LaMg (100) [Pm-3m]/CdZnTe2 (001) [P-4m2] [zincblende (100)]
functional: r2SCAN+rVV10
shortest distance across: 2.96 Å
interface dipole: -1.85 eV

AuSn (10-10) [P63/mmc]/NbAs (001) [I41md]
functional: r2SCAN+rVV10
shortest distance across: 2.76 Å

RuB2 (110) [Pmmn]/CaZn2As2 (0001) [P-3m1], coincidence cell 4
functional: r2SCAN+rVV10
shortest distance across: 2.19 Å
interface dipole: 1.16 eV

I4/mmm Bi2O2Se(103) on P4/nmm AgLaOS(001)
functional: r2SCAN+rVV10
shortest distance across: 2.40 Å

Fm-3m Co(100) on Cmcm CaSO4(010)
functional: r2SCAN+rVV10
shortest distance across: 2.17 Å
interface dipole: 0.84 eV

Nb3Si2 (110) [P4/mbm]/CaSb2O6 (10-11) [P-31m]
functional: r2SCAN+rVV10
shortest distance across: 1.70 Å
interface dipole: -0.142 eV

Fm-3m Rh(100) on I4/mmm Ba3In2O6(001)
functional: r2SCAN+rVV10
shortest distance across: 2.14 Å
interface dipole: 2.41 eV

CuAlTe2 (110) [I-42d]/Cu2O (110) [Pn-3m]
functional: r2SCAN+rVV10
shortest distance across: 1.79 Å

PtIn2 (111) [Fm-3m]/ZnS (111)A [F-43m], coincidence cell 3
functional: r2SCAN+rVV10
shortest distance across: 2.73 Å
interface dipole: -0.227 eV

SiO2 (10-10) [P3221]/LaAlO3 (0001) [R-3c]
functional: r2SCAN+rVV10
shortest distance across: 1.64 Å

CoSi (100) [P213]/PbZrO3 (001) [Pbam]
functional: r2SCAN+rVV10
shortest distance across: 1.73 Å
interface dipole: 1.49 eV

Im-3m V(100) on P63mc AlN(10-10)
functional: r2SCAN+rVV10
shortest distance across: 2.04 Å
interface dipole: 0.82 eV

Fm-3m Rh(111) on P42/mnm MgF2(101)
functional: r2SCAN+rVV10
shortest distance across: 2.27 Å
interface dipole: 0.43 eV

ScSb (100) [Fm-3m]/CdO (100) [Fm-3m]
functional: r2SCAN+rVV10
shortest distance across: 1.97 Å
interface dipole: 0.715 eV

Ni3P (110) [I-4]/Bi2OS2 (001) [P4/nmm]
functional: r2SCAN+rVV10
shortest distance across: 2.21 Å

Ti2AlN (0001) [P63/mmc]/HfZrO4 (001) [P-1] [baddeleyite (001)]
functional: r2SCAN+rVV10
shortest distance across: 2.01 Å
interface dipole: 1.25 eV

TiSi2 (001) [Fddd]/Ba4Ta2O9 (0001) [P63/m]
functional: r2SCAN+rVV10
shortest distance across: 3.38 Å
interface dipole: 0.48 eV

CoGa (110) [Pm-3m]/CaS (100) [Fm-3m]
functional: r2SCAN+rVV10
shortest distance across: 2.37 Å
interface dipole: 2.32 eV

NbP (001) [I41md]/AuSn4 (010) [Ccce]
functional: r2SCAN+rVV10
shortest distance across: 2.79 Å

Ta2Te3 (20-1) [C2/m]/GeSb2Te4 (0001) [R-3m]
functional: r2SCAN+rVV10
shortest distance across: 3.48 Å
interface dipole: 0.13 eV

SiO2 (01-11) [P3221]/InGaAs2 (100) [P-4m2] [zincblende (110)]
functional: r2SCAN+rVV10
shortest distance across: 1.83 Å

Co2MnSi (110) [Fm-3m]/BeTe (110) [F-43m]
functional: r2SCAN+rVV10
shortest distance across: 2.30 Å
interface dipole: 0.754 eV

In2O3 (100) [Ia-3]/CaO2 (001) [I4/mmm]
functional: r2SCAN+rVV10
shortest distance across: 2.09 Å

ZrTe (10-10) [P-6m2]/ZrCoBi (100) [F-43m]
functional: r2SCAN+rVV10
shortest distance across: 2.49 Å
interface dipole: 1.08 eV

MoB (001) [I41/amd]/NdPdBi (100) [F-43m]
functional: r2SCAN+rVV10
shortest distance across: 2.17 Å
interface dipole: 0.99 eV

Im-3m V(100) on P4/nmm AgLaOS(001), fit 2
functional: r2SCAN+rVV10
shortest distance across: 2.66 Å
interface dipole: 1.03 eV

Pt (100) [Fm-3m]/Ca2SiO4 (100) [Pnma]
functional: r2SCAN+rVV10
shortest distance across: 2.18 Å
interface dipole: 3.05 eV

I41/amd YSi2(001) on P-4m2 InGaSb2(001) [zincblende (100)]
functional: r2SCAN+rVV10
shortest distance across: 2.45 Å
interface dipole: 0.22 eV

Au (100) [Fm-3m]/KTaO3 (100) [Pm-3m]
functional: r2SCAN+rVV10
shortest distance across: 3.46 Å
interface dipole: 0.941 eV

Fddd TiSi2(111) on P-4m2 CdZnTe2(100) [zincblende (110)]
functional: r2SCAN+rVV10
shortest distance across: 2.56 Å
interface dipole: -0.0292 eV

W (100) [Pm-3n]/MgSb2O6 (001) [P42/mnm]
functional: r2SCAN+rVV10
shortest distance across: 1.82 Å
interface dipole: -0.276 eV

Cu3Sn (001) [Pmmn]/NbP (001) [I41md]
functional: r2SCAN+rVV10
shortest distance across: 2.52 Å